First-principles data

According to HSE06, cubic CdSe (space group No. 216) (-3% biaxial strain in the (110) plane) has a calculated Eg of 1.41 eV. In experiments on unstrained CdSe (zincblende, F-43m), the band gap is 1.7 eV (300 K).

According to r²SCAN+rVV10, a film of monoclinic TaS3 (10-1) on L12 Ni3Si (110) has a work of separation W_sep of 2.12 J/m², a shortest interatomic distance across the interface of 2.11 Å and a CPD of 0.41 eV.

At the r²SCAN with HSE06 band edges level, Er on Cu's site in CuMg2AlSe4 (space group I-42m) shows a no-phonon line energy for hole trapping by the defect in charge state +1 of 1.77 eV, a reorganization energy for hole capture by the q = +1 defect of 0.25 eV, a ⟨ħω⟩ (h⁺ capture, initial q = +1) of 34 meV, a Huang–Rhys factor S (lower bound, hole capture, q = +1) of 7.4, a classical energy barrier for hole capture by multiphonon emission at charge +1 of 2.36 eV and an emission peak energy for radiative hole capture in charge state +1 of 1.53 eV.

At the r2SCAN level, K3Tl3ZnF8 (space group No. 166) shows an E_hull of 59 meV per atom, a cohesion energy of 3.58 eV/atom, a ρ_calc of 5.23 g cm⁻³ and a formation energy E_f calculated with spin–orbit coupling (SOC) of -2.388 eV/atom.

According to SevenNet-l3i5 (machine-learned potential), Zn4NiCuGa2 (space group P4/mmm) has a heat of formation of -0.07 eV/atom.

At the r²SCAN+rVV10 level, Na2CaNpSe4 (space group No. 10) shows a valence-band separation Ev1 − Ev2 within the VBM spin channel of 0.08 eV.

According to r²SCAN+rVV10, Ba6Rh2PBr3 (space group No. 12) has a heat of formation of -1.35 eV/atom.

According to r2SCAN, VPt2Zn (space group No. 123) has a shear modulus of 101 GPa, a modulus of elasticity of 260 GPa, a Poisson coefficient of 0.29, a ρ_calc of 14.7 g cm⁻³, a K of 205 GPa and a universal elastic anisotropy (AU) of 0.38.

At the r2SCAN level, FrCuCoS2 (space group No. 119) shows an E_hull of 1 meV per atom, a ρ_calc of 5.98 g cm⁻³ and a formation energy E_f calculated with spin–orbit coupling (SOC) of -0.727 eV/atom.

At the HSE06 + spin-orbit coupling level, mobile holes (h⁺) in CsCa(CO3)F (space group No. 189) (remark: The holes are so heavy that they may hop rather than move in bands, which the calculation assumes) shows a thermopower S with 1e+18 carriers/cm³ at 900 K of 737 μV/K, a thermopower S with 1e+19 carriers/cm³ at 900 K of 539 μV/K, a thermopower S with 1e+20 carriers/cm³ at 900 K of 339 μV/K and a thermopower S with 1e+21 carriers/cm³ at 900 K of 129 μV/K.

At the r2SCAN level, CsRbK2Sb2O5 (space group No. 8) shows a Sb–O nearest-neighbor distance of 1.91 Å, a K–O nearest-neighbor distance of 2.63 Å, a Rb–O nearest-neighbor distance of 2.91 Å and a Cs–O nearest-neighbor distance of 3.05 Å.

At the r2SCAN level, ordered Cs0.5Rb0.5N3 (space group No. 97) shows a conduction-band density-of-states effective mass of 1.5 m₀, a conduction band effective density of states Nc at 300 K of 4.6e+19 cm^-3, an energy separation to the next conduction band of 0.07 eV, a valence-band hole effective mass of 4.1 m₀, a density-of-states mass md* for holes of 5.1 m₀ and an effective density of states for holes at T = 300 K of 2.9e+20 cm^-3.

At the r2SCAN level, CdBr2 (space group No. 186) shows a bandgap (r2SCAN, SOC not included) of 3.50 eV. Measurements on CdBr2 (R-3m) find a band gap of 4.47 eV.

At the r2SCAN level, K3Na2InO4 (space group No. 14) shows a V/N of 17.6 Å³/atom.

According to r²SCAN+rVV10, Ba2TiSe4 (space group No. 11) (at 300 K) has a phononic part of the thermal conductivity for heat flow along the crystallographic a axis of 0.76 W/mK, a κph ∥ b of 0.79 W/mK and a κL along c of 0.96 W/mK.

At the HSE06 + spin-orbit coupling level, electron carriers in WO3 (space group No. 60) shows a thermopower S with 1e+18 carriers/cm³ at 900 K of -643 μV/K, a thermopower S with 1e+19 carriers/cm³ at 900 K of -445 μV/K, a thermopower S with 1e+20 carriers/cm³ at 900 K of -250 μV/K and a thermopower S with 1e+21 carriers/cm³ at 900 K of -83 μV/K.

At the MS-B86bl level, V2CrTe6 (space group C2/m) (remark: doubtful: it includes the strain energy of another functional's geometry) shows a heat of formation of -0.32 eV/atom.

At the r²SCAN + spin-orbit coupling level, mobile holes (h⁺) in Ba2Ta2O7 (space group No. 63) shows a thermopower S with 1e+18 carriers/cm³ at 300 K of 656 μV/K, a thermopower S with 1e+19 carriers/cm³ at 300 K of 459 μV/K, a thermopower S with 1e+20 carriers/cm³ at 300 K of 271 μV/K and a thermopower S with 1e+21 carriers/cm³ at 300 K of 123 μV/K.

According to HSE06, Pd3Au (space group No. 65) (remark: doubtful) has a mean Fermi speed of 3.567 10⁵ m/s.

At the r²SCAN+rVV10 level, Fe2NbSb (space group No. 156) shows a heat of formation of -0.13 eV/atom.

At the r²SCAN shifted to the HSE06 gap level, Cr2(CN2)3 (space group No. 167) shows a RI (long-wavelength limit) of 2.42, a clamped-ion dielectric permittivity ε(∞) of 5.88, a refractive index n (λ = 589 nm) of 2.63, a birefringence Δn at long wavelengths of 1.114, a Δn(589 nm) of 1.384 and an optical absorption edge at 1 μm⁻¹ (direct transitions only) of 3.07 eV.

According to r²SCAN+U, AlVSbO6 (space group No. 102) has a total magnetic moment per atom of 0.00 μB/atom.

According to r2SCAN, WIr8 (space group No. 139) has a spectral reflectance R(λ) at 450 nm of 70 %, a spectral reflectance R(λ) at 550 nm of 71 %, a spectral reflectance R(λ) at 633 nm of 69 % and a spectral reflectance R(λ) at 650 nm of 69 %.

According to r2SCAN, Pd3Te4 (space group C2/m) has an elastic constant C46 of 2.2 GPa.